First-principles data

Compound & Space group & Functional & Enthalpy of fusion from ab initio molecular dynamics [kJ/mol] & ΔV_fus/V_solid [%] & Volume of the solid at the calculated melting point from ab initio molecular dynamics [Å³ per atom] & Melt density from ab initio molecular dynamics at the calculated melting temperature [g/cm³] & Mean self-diffusion coefficient D of the liquid at the calculated melting temperature from ab initio molecular dynamics [10⁻⁵ cm²/s] & N(EF) of the liquid at the calculated Tm (AIMD) [per eV and atom] \\
\hline
MnP-type NiSi & Pnma & ab initio molecular dynamics (r2SCAN, at a learned potential's melting point) & 44.4 & 3.7 & 12.51 & 5.55 & 1.4 & 0.41 \\